First-principles data

PET-MAD-S 1.6 (machine-learned potential) gives scheelite-type LuVO<sub>4</sub> in I4<sub>1</sub>/a a unit cell volume of 271.4 Å³ and a number of formula units Z of 4.
PET-OMat-S (machine-learned potential) gives TaNbAsP in Imm2 a unit cell volume (8 atoms) of 135.3 Å³.